Calculated properties

Rb vacancy in RbCu2VS4 (Ama2) (in the growth that favours it most) was studied in r2SCAN with HSE06 band edges (remark: further charges may be stable), where its formation energy with Fermi level at valence band top (charge -1) equals 1.28 eV.

A vacancy on the aluminum sublattice (VAl) in wurtzite AlSb (at the chemical potential limit most favorable to the defect) was studied in r2SCAN+rVV10 with HSE06 band edges, where its formation energy with Fermi level at valence band top (charge -1) equals 3.04 eV, its formation energy with Fermi level at valence band top (charge -2) equals 3.48 eV and its formation energy with Fermi level at valence band top (charge -3) equals 4.52 eV.

Antisite magnesium on the molybdenum sublattice (MgMo) in majindeite (Mg$_{2}$Mo$_{3}$O$_{8}$) (at the chemical potential limit most favorable to the defect) was studied in r2SCAN with HSE06 band edges (remark: further charges may be stable), where its formation energy with Fermi level at valence band top (charge 0) equals 1.39 eV.

Within r2SCAN+rVV10 with HSE06 band edges, substitutional magnesium on the lithium site (MgLi) in tetragonal Rb$_{5}$LiO$_{2}$Te (P4/mmm) (at the chemical potential limit most favorable to the defect) is found to have a formation energy with Fermi level at valence band top (charge +1) of 0.20 eV, a formation energy with Fermi level at valence band top (charge 0) of 1.39 eV and a formation energy with Fermi level at valence band top (charge -1) of 4.16 eV.

Within r2SCAN+rVV10 with HSE06 band edges, substitutional fluorine on the sulfur site (FS) in tetragonal SrAu$_{2}$S$_{2}$ (strontium gold sulfide) (I4$_{1}$/amd) (at the chemical potential limit most favorable to the defect) is found to have a formation energy with Fermi level at valence band top (charge +1) of 1.61 eV, a formation energy with Fermi level at valence band top (charge 0) of 2.67 eV and a formation energy with Fermi level at valence band top (charge -1) of 3.02 eV.

Antisite titanium on the aluminum sublattice (TiAl) in monoclinic Al$_{4}$TiO$_{8}$ (aluminum titanium oxide) (C2/m) (Wyckoff position 4i (0.24, 0, 0.63), at the chemical potential limit that most favours the defect) was studied in r2SCAN with HSE06 band edges (remark: further charges may be stable; Its formation energy is below zero at every Fermi level, so either the crystal takes up this defect in bulk, or a competing phase that would limit it isn't listed), where its formation energy with Fermi level at valence band top (charge +1) equals -3.48 eV.

Within r2SCAN+rVV10 with HSE06 band edges, S vacancy in Ca2Sb2S5 (P21/c) (site 4e at 0.5 0.01 0.65, in the growth that favours it most) (remark: further charges may be stable) is found to have a formation energy with Fermi level at valence band top (charge +2) of -0.41 eV, a formation energy with Fermi level at valence band top (charge +1) of 0.65 eV and a formation energy with Fermi level at valence band top (charge 0) of 1.10 eV.

A hydrogen interstitial defect (H$_\text{i}$) in tetragonal MgZrN$_{2}$ (magnesium zirconium nitride) (I4$_{1}$/amd) (at the chemical potential limit most favorable to the defect) was studied in r2SCAN with HSE06 band edges, where its formation energy with Fermi level at valence band top (charge +1) equals -0.12 eV and its formation energy with Fermi level at valence band top (charge 0) equals 1.48 eV.

A native oxygen interstitial (O$_\text{i}$) in orthorhombic RbMoO$_{3}$(IO$_{3}$) (Pna2$_{1}$) (in equilibrium with the competing phases the host would decompose into) was studied in r2SCAN with HSE06 band edges, where its formation energy with Fermi level at valence band top (charge 0) equals 1.58 eV and its formation energy with Fermi level at valence band top (charge -2) equals 6.15 eV.

Within r2SCAN with HSE06 band edges, O vacancy in KPa(AsO4)2 (P-3m1) (site 2d at 1/3 2/3 0.01, in the growth that favours it most) (remark: further charges may be stable; The perfect crystal gains by a distortion that a defect or a carrier set off in another calculation, so it is probably unstable at 0 K, and these numbers are for the undistorted form; Its formation energy is below zero at every Fermi level, so either the crystal takes up this defect in bulk, or a competing phase that would limit it isn't listed) is found to have a formation energy with Fermi level at valence band top (charge +2) of -2.49 eV, a formation energy with Fermi level at valence band top (charge +1) of -1.46 eV and a formation energy with Fermi level at valence band top (charge 0) of -0.39 eV.

Within r2SCAN+rVV10 with HSE06 band edges, W vacancy in 3R-WSe2 (R3m) (in the growth that favours it most) (remark: further charges may be stable) is found to have a formation energy with Fermi level at valence band top (charge -4) of 8.00 eV.

Antisite yttrium on the cesium sublattice (YCs) in monoclinic Cs$_{3}$Y(PO$_{4}$)$_{2}$ (P2$_{1}$) (at (0.33, 0.6, 0.96) on Wyckoff site 2a, growth optimized to form this defect) was studied in r2SCAN with HSE06 band edges (remark: further charges may be stable), where its formation energy with Fermi level at valence band top (charge +2) equals -4.79 eV, its formation energy with Fermi level at valence band top (charge +1) equals 0.06 eV and its formation energy with Fermi level at valence band top (charge 0) equals 5.43 eV.

Substitutional nitrogen on the sulfur site (NS) in tetragonal CuAlGeS$_{4}$ (I$\bar{4}$) (at the chemical potential limit most favorable to the defect) was studied in r2SCAN with HSE06 band edges, where its formation energy with Fermi level at valence band top (charge +1) equals 3.37 eV, its formation energy with Fermi level at valence band top (charge 0) equals 2.37 eV and its formation energy with Fermi level at valence band top (charge -1) equals 3.54 eV.

Substitutional zirconium on the erbium site (ZrEr) in monoclinic NaErO$_{2}$ (sodium erbium oxide) (C2/c) (Wyckoff position 4e (0, 0.31, 0.25), at the chemical potential limit most favorable to the defect) was studied in r2SCAN with HSE06 band edges (remark: further charges may be stable), where its formation energy with Fermi level at valence band top (charge +1) equals -3.86 eV, its formation energy with Fermi level at valence band top (charge -1) equals 7.08 eV and its formation energy with Fermi level at valence band top (charge -2) equals 13.14 eV.

Antisite gallium on the aluminum sublattice (GaAl) in cubic Ga$_{3}$AlN$_{4}$ (gallium aluminum nitride) (P$\bar{4}$3m) (at the chemical potential limit most favorable to the defect) was studied in r2SCAN with HSE06 band edges, where its formation energy with Fermi level at valence band top (charge 0) equals 0.04 eV.

Within r2SCAN with HSE06 band edges, La vacancy in LaBiO4 (C2/c) (in equilibrium with the phases into which the crystal would decompose) (remark: further charges may be stable) is found to have a formation energy with Fermi level at valence band top (charge +2) of 1.53 eV, a formation energy with Fermi level at valence band top (charge +1) of 2.71 eV, a formation energy with Fermi level at valence band top (charge 0) of 4.13 eV, a formation energy with Fermi level at valence band top (charge -1) of 5.49 eV, a formation energy with Fermi level at valence band top (charge -2) of 8.66 eV and a formation energy with Fermi level at valence band top (charge -3) of 10.15 eV.

Within r2SCAN+rVV10 with HSE06 band edges, antisite zinc on the strontium sublattice (ZnSr) in orthorhombic Sr$_{2}$ZnP$_{2}$ (strontium zinc phosphide) (Ibam) (at the chemical potential limit most favorable to the defect) (remark: further charges may be stable) is found to have a formation energy with Fermi level at valence band top (charge 0) of 1.60 eV, a formation energy with Fermi level at valence band top (charge -1) of 2.52 eV and a formation energy with Fermi level at valence band top (charge -2) of 3.38 eV.

Substitutional manganese on the zinc site (Mn$_\text{Zn}$) in rhombohedral BaZn$_{3}$V$_{2}$O$_{8}$(OH)$_{2}$ (R$\bar{3}$m) (at the chemical potential limit most favorable to the defect) was studied in r2SCAN with HSE06 band edges (remark: further charges may be stable; By its imaginary polar vibration the perfect crystal would distort at 0 K, and these numbers are for the undistorted form), where its formation energy with Fermi level at valence band top (charge +2) equals -4.40 eV, its formation energy with Fermi level at valence band top (charge +1) equals -2.52 eV and its formation energy with Fermi level at valence band top (charge -1) equals 4.98 eV.

Within r2SCAN with HSE06 band edges, interstitial S in B2CS (I-42d) (in the growth that favours it most) is found to have a formation energy with Fermi level at valence band top (charge +1) of 8.07 eV and a formation energy with Fermi level at valence band top (charge 0) of 9.32 eV.

A native yttrium interstitial (Y$_\text{i}$) in rhombohedral Y$_{2}$(CN$_{2}$)$_{3}$ (R$\bar{3}$c) (in equilibrium with the competing phases the host would decompose into) was studied in r2SCAN with HSE06 band edges, where its formation energy with Fermi level at valence band top (charge -3) equals 16.39 eV.

Within r2SCAN+rVV10 with HSE06 band edges, a hydrogen interstitial defect (H$_\text{i}$) in chalcopyrite-ordered Ga$_{2}$SbAs (at the chemical potential limit most favorable to the defect) is found to have a formation energy with Fermi level at valence band top (charge +1) of 1.59 eV, a formation energy with Fermi level at valence band top (charge 0) of 2.48 eV and a formation energy with Fermi level at valence band top (charge -1) of 2.58 eV.

Within r2SCAN+rVV10 with HSE06 band edges, antisite selenium on the silicon sublattice (SeSi) in olivine-type Ca$_{2}$SiSe$_{4}$ (at the chemical potential limit most favorable to the defect) (remark: further charges may be stable) is found to have a formation energy with Fermi level at valence band top (charge +2) of 0.38 eV, a formation energy with Fermi level at valence band top (charge +1) of 1.13 eV, a formation energy with Fermi level at valence band top (charge 0) of 1.79 eV, a formation energy with Fermi level at valence band top (charge -1) of 3.82 eV and a formation energy with Fermi level at valence band top (charge -2) of 6.01 eV.

Within r2SCAN with HSE06 band edges, substitutional oxygen on the phosphorus site (OP) in monoclinic Ca$_{3}$Al$_{2}$P$_{4}$ (calcium aluminum phosphide) (C2/c) (Wyckoff site 8f, x = 0.16, y = 0.09, z = 0.94, optimal growth conditions for forming this defect) (remark: further charges may be stable) is found to have a formation energy with Fermi level at valence band top (charge +1) of 0.08 eV, a formation energy with Fermi level at valence band top (charge 0) of 1.86 eV and a formation energy with Fermi level at valence band top (charge -1) of 3.55 eV.

Within r2SCAN with HSE06 band edges, Sn on Mg's site in Mg6SnO8 (Fm-3m) (in the growth that favours it most) (remark: further charges may be stable; The perfect crystal gains by a distortion that a defect or a carrier set off in another calculation, so it is probably unstable at 0 K, and these numbers are for the undistorted form) is found to have a formation energy with Fermi level at valence band top (charge +2) of -4.70 eV and a formation energy with Fermi level at valence band top (charge 0) of 3.26 eV.

Within r2SCAN with HSE06 band edges, a hydrogen interstitial defect (H$_\text{i}$) in monoclinic Sr$_{2}$RhSbO$_{6}$ (P2$_{1}$/c) (at the chemical potential limit most favorable to the defect) is found to have a formation energy with Fermi level at valence band top (charge +1) of 0.04 eV and a formation energy with Fermi level at valence band top (charge 0) of 1.97 eV.

Within r2SCAN with HSE06 band edges, Mg on Al's site in Cu2InAlSe4 (I-42m) (in the growth that favours it most) is found to have a formation energy with Fermi level at valence band top (charge 0) of 0.82 eV and a formation energy with Fermi level at valence band top (charge -1) of 0.90 eV.

Within r2SCAN with HSE06 band edges, a vacancy on the silicon sublattice (VSi) in hexagonal Bi$_{2}$Si$_{3}$O$_{9}$ (P6$_{3}$/m) (at the chemical potential limit most favorable to the defect) is found to have a formation energy with Fermi level at valence band top (charge -4) of 15.39 eV.

Within r2SCAN with HSE06 band edges, a vacancy on the calcium sublattice (VCa) in tetragonal SrCaO$_{2}$ (strontium calcium oxide) (I4$_{1}$/amd) (at the chemical potential limit most favorable to the defect) is found to have a formation energy with Fermi level at valence band top (charge +2) of 3.20 eV, a formation energy with Fermi level at valence band top (charge -1) of 3.90 eV and a formation energy with Fermi level at valence band top (charge -2) of 5.22 eV.

Substitutional chromium on the magnesium site (CrMg) in rhombohedral MgCd$_{4}$Te$_{5}$ (magnesium cadmium telluride) (R3m) (at the chemical potential limit most favorable to the defect) was studied in r2SCAN+rVV10 with HSE06 band edges, where its formation energy with Fermi level at valence band top (charge +1) equals 0.58 eV, its formation energy with Fermi level at valence band top (charge 0) equals 0.92 eV and its formation energy with Fermi level at valence band top (charge -1) equals 2.25 eV.

Antisite aluminum on the copper sublattice (AlCu) in tetragonal CuAl$_{3}$P$_{2}$Se$_{2}$ (P$\bar{4}$m2) (at the chemical potential limit most favorable to the defect) was studied in r2SCAN with HSE06 band edges (remark: further charges may be stable), where its formation energy with Fermi level at valence band top (charge +2) equals -0.66 eV and its formation energy with Fermi level at valence band top (charge 0) equals 2.55 eV.

Mg on Cu's site in chalcopyrite CuAlS2 (I-42d) (in the growth that favours it most) was studied in r2SCAN with HSE06 band edges, where its formation energy with Fermi level at valence band top (charge +1) equals -0.77 eV and its formation energy with Fermi level at valence band top (charge -1) equals 4.43 eV.

Substitutional indium on the zinc site (InZn) in wurtzite ZnS (at the chemical potential limit most favorable to the defect) was studied in r2SCAN with HSE06 band edges, where its formation energy with Fermi level at valence band top (charge +1) equals -1.48 eV and its formation energy with Fermi level at valence band top (charge -1) equals 4.64 eV.